First-principles data

When MnBe$_3$ (P4/mmm, tetragonal) is calculated with r²SCAN, the net magnetic moment μ is 0.00 μB/atom.
We ran r2SCAN+rVV10 on Ba$_2$CrSbO$_6$ (P$\bar{6}$m2, hexagonal) and found that its net magnetic moment μ is 0.00 μB/atom.